Th<sub>3</sub>Ge<sub>3</sub>BH<sub>2</sub> (#189) by r²SCAN → D<sub>calc</sub> 8.93 g/cm³, atomisation energy per atom 5.13 eV atom⁻¹, N(E<sub>F</sub>) 0.343 per eV per atom
Co<sub>2</sub>MnTiAs<sub>2</sub> (#31) by r²SCAN → D<sub>calc</sub> 7.67 g/cm³, E<sub>hull</sub> (compound itself excluded from the hull) 86 meV atom⁻¹, atomisation energy per atom 4.36 eV atom⁻¹, N(E<sub>F</sub>) 0.54 per eV per atom
SnAgTlTe<sub>4</sub> (#82) by r²SCAN+rVV10 → D<sub>calc</sub> 6.50 g/cm³, E<sub>hull</sub> (compound itself excluded from the hull) 53 meV atom⁻¹, atomisation energy per atom 2.87 eV atom⁻¹
ZrZnN<sub>2</sub> (#14) by GGA-PBE → D<sub>calc</sub> 6.06 g/cm³, E<sub>hull</sub> (compound itself excluded from the hull) 51 meV atom⁻¹, atomisation energy per atom 5.31 eV atom⁻¹